Simulation summary

Within DFT-r2SCAN, orthorhombic BiGa$_{2}$IrO$_{8}$ (Cmmm) is found to have a gallium 4p occupation number per atom of 0.7, an occupied Ga 4p band centre relative to the VBM of -4.55 eV, an iridium 5d occupation number per atom of 6.3, an occupied Ir 5d band centre relative to the VBM of -4.20 eV, an oxygen 2p occupation number per atom of 4.9 and an occupied O 2p band centre relative to the VBM of -3.45 eV.

Within DFT-r2SCAN, orthorhombic Na$_{2}$LaSbS$_{4}$ (Imma) is found to have an average electron effective mass of 0.41 m_e.

rhombohedral BiScS$_{2}$ (0001) (R-3m) (S-terminated, with Sc beneath) was studied in DFT-r2SCAN, where its work function equals 7.4 eV.

MnHf2TaN5 (Cm) was studied in DFT-r2SCAN, where its volume per atom equals 13 A^3/atom.

Within DFT-PBEsol, monoclinic NbW$_{4}$Mo (C2/m) is found to have a DOS near E$_{F}$ (about ±0.2 eV) of 0.405 states/eV per atom.

triclinic MnInF$_{3}$ (P-1) was studied in r2SCAN+U+rVV10, where its energy above the convex hull equals 88 meV atom⁻¹ and its ρ equals 4.69 g/cc.

Within SevenNet-0 (machine-learned potential), trigonal Zn$_{3}$Ga$_{3}$Si$_{2}$TaO$_{14}$ (P321) is found to have a volume per atom of 12 A^3/atom.

Within DFT-r2SCAN, hexagonal Ni$_{3}$RuIr$_{3}$ (P6$_{3}$/m) is found to have a mean Bader basin volume V$_{Bader}$ of Ni of 10.2 Å3, a mean Bader basin volume V$_{Bader}$ of Ru of 12.5 Å3 and a mean Bader basin volume V$_{Bader}$ of Ir of 15.2 Å3.

Within r2SCAN+SOC, hole transport in rhombohedral Y$_{4}$AgBiS$_{8}$ (R3m) is found to have a 600 K Seebeck coefficient when doped to 1e+18 carriers per cubic centimeter of 652 μV K⁻¹, a 600 K Seebeck coefficient when doped to 1e+19 carriers per cubic centimeter of 454 μV K⁻¹, a 600 K Seebeck coefficient when doped to 1e+20 carriers per cubic centimeter of 257 μV K⁻¹ and a 600 K Seebeck coefficient when doped to 1e+21 carriers per cubic centimeter of 77 μV K⁻¹.

Within PET-OMAD-S (machine-learned potential), trigonal Pb$_{3}$Sn$_{3}$S$_{2}$Se$_{4}$ (P-3m1) (+0.75% axial strain in the [1-100] direction) is found to have a wavenumber of the lowest-lying optical phonon at the Brillouin zone centre (negative if imaginary) of 27.60 cm-1.

Within vdW-DF2, tetragonal LuNb$_{2}$Al$_{4}$ (I4/mmm) (under biaxial strain of +3% in the (001) plane, other dimensions fixed) is found to have a DOS near E$_{F}$ (about ±0.2 eV) of 0.544 states/eV per atom, an E$_{strain}$ of 26.10 meV atom⁻¹ and an average of the two in-plane principal stresses (tension taken as positive) of 6.811 GPa.

Within r2SCAN with HSE06 band edges, phosphorus substituting for silicon in monoclinic GeSi$_{2}$O$_{6}$ (C2/c) is found to have a (-/+) transition level above the valence band of 5.05 eV and a (-/+) transition level below the conduction band of 1.58 eV.

α-Al(111) grown on tetragonal Na$_{2}$HgO$_{2}$(001) was studied in r2SCAN+rVV10 (remark: this method failed a lab check: work of separation), where its interfacial work of separation equals 1.88 J m-2.

Within DFT-PBEsol, tetragonal ordered Mg$_{0.5}$Hg$_{0.5}$SiAs$_{2}$ (I-4) is found to have a θ$_{D}$^el of 278.3 K.

C10H12AgN7O3 (P-1) was studied in r2SCAN+rVV10 shifted to the HSE06 gap, where its E$_{onset}$ (direct absorption, α = 1/μm) equals 3.82 eV, its computed optical absorption onset relative to E$_{g}$ equals 0.03 eV, its E$_{onset}$ (direct absorption, α = 10/μm) equals 4.45 eV, its direct absorption coefficient at 589 nm equals 0.00 per μm and its η$_{max}$ of an ideal 0.5 μm thick solar cell (direct transitions only) equals 0.2 %.

monoclinic TlRh(SO$_{4}$)$_{2}$ (C2/m) was studied in DFT-HSE06, where its computed smallest valence-to-conduction band separation at the same k-point equals 3.37 eV, its computed band gap including spin-orbit coupling equals 3.30 eV and its computed smallest same-k valence-to-conduction gap with SOC equals 3.38 eV.